| Crystal | Symmetry | Theory | Remark | Result |
|---|---|---|---|---|
| Ir₅RhCo₈ | C2, no. 5 | r2SCAN | another spin order may be lower | net magnetisation 17.16 μB per formula unit |
| Th3P4-type Th₃Sb₄ | - | r2SCAN | - | net magnetisation 0.00 μB per formula unit |
| Li₂AlMoO₄ | R-3m, no. 166 | r2SCAN+U | the magnetic order is undecided | magnetic moment 0.35 μB/formula unit |
| PbTh₂O₄F₂ | Pmmn, no. 59 | r2SCAN | - | magnetic moment 0.00 μB/formula unit |
| LuAlTeS₂ | R-3m, no. 166 | HSE06+D3 | - | magnetic moment per formula unit 0.00 μB |
| Y₃Ru(PO₄)₄ | P1, no. 1 | r2SCAN | the magnetic order is undecided | net moment 5.00 μB/formula unit |
| SrPdCl₄ | I4/mcm, no. 140 | r2SCAN+rVV10 | - | net moment per formula unit 0.00 μB |
| gamma-tungsten oxide (W₁₈O₄₉) | - | HSEsol | - | net moment per formula unit 0.33 μB |
| ReTe₂ | P-3m1, no. 164 | r2SCAN+rVV10 | another spin order may be lower | net moment m per formula unit 1.49 Bohr magnetons |
| Pt₂HfAl | P6₃/mmc, no. 194 | r2SCAN | - | total magnetic moment 0.00 μB/formula unit |
| Fe₂NiSi₆ | Cmmm, no. 65 | r2SCAN | - | magnetic moment 0.00 μB per formula unit |
| MnPSe₃ | R-3, no. 148 | HSEsol | not the ground state | total magnetic moment 5.00 μB per formula unit |
| Ti₃Ta₂C₄ | P-3m1, no. 164 | r2SCAN | - | magnetic moment 0.00 μB per formula unit |
| Ge2SbTe2 | Cm | r2SCAN+D4 | - | magnetic moment 0.00 μB per formula unit |
| Ti₄Ag₅Au | Amm2, no. 38 | r2SCAN | another spin order may be lower | magnetic moment 4.10 μB per formula unit |
| MgSeS | Pmn2₁, no. 31 | r2SCAN+rVV10 | - | total spin moment per formula unit 0.00 μB |
| Mg₂CuHg₃O₆ | C2/m, no. 12 | PBEsol+U | another spin order may be lower | magnetic moment 1.01 μB per formula unit |
| ScOs₂ | P6₃/mmc, no. 194 | vdW-DF2 | - | total magnetic moment 0.00 μB per formula unit |
| ZnFe(PO₄)₂ | P2₁/m, no. 11 | r2SCAN+U | - | magnetic moment 4.00 μB per formula unit |
| TlTh2Te6 | Immm | PBEsol | - | net magnetic moment 0.00 μB per formula unit |
| alpha-Mn₂O₃ | Ia-3, no. 206 | r2SCAN+U | - | total magnetic moment 8.0 μB/formula unit |
| LiPuBr₆ | C2/m, no. 12 | r2SCAN+rVV10 | - | magnetic moment per formula unit 0.00 μB |
| Zn₂SbFe₃O₈ | R-3m, no. 166 | PBEsol | another spin order may be lower | total spin moment per formula unit 13.00 μB |
| CsSnAsSe4 | P-1 | r2SCAN+rVV10 | - | net moment per formula unit 0.00 μB |
| Ba3FeNb2O9 | P-3m1 | r2SCAN | the magnetic order is undecided | net moment 4.00 μB/formula unit |
| Mg3TaO2N2 | P4/mmm | r2SCAN | - | total magnetic moment 0.00 μB/formula unit |
| Na₅MnSO₂ | P4/mmm, no. 123 | PBE | another spin order may be lower | net magnetic moment 4.00 μB per formula unit |
| GdAs | Fm-3m | BEEF-vdW | in its own antiferromagnetic order | net moment per formula unit 0.00 μB |
| LiY₂NCl₂ | P-3m1, no. 164 | r2SCAN+D4 | - | total spin moment per formula unit 0.00 μB |
| PtSn | Pm-3m, no. 221 | r2SCAN+rVV10 | - | total spin moment per formula unit 0.00 μB |
| α-GeTe | - | optB86b-vdW | - | total magnetic moment 0.00 μB per formula unit |
| CoAgAl₂ | P4/mmm, no. 123 | PBE | other calculations of this phase find no net moment | total magnetic moment 0.51 μB per formula unit |